DFT results

1. V6Cr5Fe (Immm): r2SCAN + spin-orbit coupling magneto-crystalline anisotropy energy density K_MCA 0.023 MJ/m³, magnetocrystalline anisotropy energy 0.0019 meV per magnetic atom, anisotropy field B_a 0.28 T, κ (magnetic hardness) 0.82, upper bound on (BH)_max 9 kJ/m³, magnetic polarization J (spin only) 0.21 T
2. Al₂GeO₂ (#139): r2SCAN E_f -1.66 eV/atom
3. C₂H₁₀F₁₀N₂Np₂ (101̄) (#15), F (out of H₂F) termination above F, 2 H (out of H₂F) and F: r2SCAN+rVV10 azimuthally averaged tensile surface stress 0.9 N/m
4. BaCaF₇Ga (#13), 300 K: r2SCAN phononic part of the thermal conductivity 1.2 W/m·K, isotopically pure lattice thermal conductivity 1.3 W/m·K, lattice contribution to the thermal conductivity with 100 nm grains 1.1 W/m·K, thermal diffusivity due to phonons 0.49 mm²/s, volumetric specific heat at constant volume 2.56 MJ/(m³ K), C_v-weighted anharmonic phonon linewidth as % of frequency 4.6
5. a-Si₃₃.₃₃O₆₆.₆₇, Bi(Si) defect, avg. over sites: HSE06 (remark: this method failed its lab check; a learned potential made the glass; HSE06 spreads holes too much in silica) U_eff (q = -1) 4.93 eV
6. HfO₂(101) (tetragonal zirconia structure) with a Ta(110) overlayer: r2SCAN+rVV10 interface spacing 1.30 Å
7. CaHfPt₂Ti (#119): r2SCAN Im ε_inter at ħω = 0.5 eV 53, Im ε_inter at ħω = 0.75 eV 44, Im ε_inter at ħω = 1 eV 26, Im ε_inter at ħω = 1.25 eV 22, Im ε_inter at ħω = 1.5 eV 16, Im ε_inter at ħω = 2 eV 13
8. Au₃Sr₂Zn₅ (#115): r2SCAN ρ × λ (worst axis) 32.9 ×10⁻¹⁶ Ω m²
9. GeSe₃TeZr (#36), holes in the valence band: r2SCAN + spin-orbit coupling (remark: The undoped crystal's own electrons and holes change the coefficient by 10 μV/K or more up to 10¹⁸ per cm³ at 600 K and up to 10¹⁹ at 900 K, and the second set's often at heavier doping and lower temperature too. Those values hang on the gap, and on giving electrons and holes the same relaxation time. r2SCAN usually makes a gap too narrow. HSE06 gives these bands a gap of 0.86 eV) peak τ-scaled power factor σS²/τ at room temperature 3.3 ×10¹⁰ W/(m K² s), peak τ-scaled power factor σS²/τ at 600 K 8.6 ×10¹⁰ W/(m K² s), peak τ-scaled power factor σS²/τ at 900 K 15 ×10¹⁰ W/(m K² s)
10. As₂EuK₃O₈ (#11): r2SCAN energy above hull (E_hull) 0.0 meV/atom, atomization energy per atom 4.47 eV/atom, D_calc 4.18 g cm⁻³
11. BCrO₄Pb (#62): r2SCAN+U per-atom electron population of the occupied B(2p) states 1.1, occupied B 2p band centre relative to the VBM -5.72 eV, per-atom electron population of the occupied O(2p) states 5.0, occupied O 2p band centre relative to the VBM -4.05 eV
12. SnBi2HfO6 (R3): r2SCAN D_calc 8.963 g cm⁻³, mean nearest-neighbour distance 2.172 Å, lattice parameter a 6.028 Å, unit cell dimension c 14.33 Å, average nearest-neighbor distance at the 6-coordinate Sn site 2.447 Å
13. InTi (#11): PBEsol+DMFT highest long-lived on-site d-electron moment in the paramagnetic (PM) phase 0.467 Bohr magnetons, max. instantaneous d moment 1.720 Bohr magnetons, m*/m_band 1.458
14. AlO₆VY₂ (#14): r2SCAN+U per-atom electron population of the occupied O(2p) states 5.0, occupied O 2p band centre relative to the VBM -4.08 eV
15. Co₃La₈Pt (#1): r2SCAN bulk modulus B 34 GPa
16. BaHg₄ (#139): r2SCAN ε_1 at 633 nm -10, ε_2 at 633 nm 21
17. a-Ge₂₇Sb₁₉Se₅₄: r2SCAN (remark: a learned potential made the glass) low-frequency dielectric constant 19.330
18. IrScZn₂ (#59): r2SCAN intensity reflection coefficient at 450 nm 54 %, intensity reflection coefficient at 550 nm 53 %, intensity reflection coefficient at 633 nm 46 %, intensity reflection coefficient at 650 nm 44 %
19. CaPd₄Sn₂ (101) (#140), slab thickness = 11.6 Å: PBEsol γ_surf 1.27 J/m²
20. HfRe3CoIr3 (P-6m2): r2SCAN in-plane strain for the best match to the ZnO(0001) substrate without symmetry breaking 1.9 %, smallest commensurate supercell area on ZnO(0001) with strain ≤ 2% 27 Å², in-plane strain for the best simple symmetry-conserving match to (0001)-oriented ZnO 1.9 %, ε_misfit on ZnO(0001) (best simple lattice match) 1.9 %
21. Ca2ScPd4Sn3 (P-4m2): r2SCAN reflectance trough wavelength 520 nm, dip reflectance 46 %
22. AgBa₃Tl₂ (#65): r2SCAN unscreened Drude ħω_p 3.65 eV, lowest of the three principal unscreened plasma energies 2.78 eV, lowest-energy plasmon 6.13 eV, Q_LSP (−ε′/ε″) at 633 nm 0.60, absorptance averaged over the solar spectrum in the opaque limit 38 %, VLT (10 nm film) 38 %
23. NiSiY₂ (#38): r2SCAN V_zz(Ni) 5.80 ×10²¹ V/m², (V_xx − V_yy)/V_zz at the Ni site 0.56, Ni NQCC (absolute value) 22.7 MHz, Ni NQR frequency ν_NQR (highest line) 11.9 MHz, V_zz(Si) -0.90 ×10²¹ V/m², (V_xx − V_yy)/V_zz at the Si site 0.59
24. AgCdInSe3 (Cm), electrons: HSE06 + spin-orbit coupling peak τ-scaled power factor σS²/τ at room temperature 1.2 ×10¹⁰ W/(m K² s), peak τ-scaled power factor σS²/τ at 600 K 3.3 ×10¹⁰ W/(m K² s), peak τ-scaled power factor σS²/τ at 900 K 6.0 ×10¹⁰ W/(m K² s)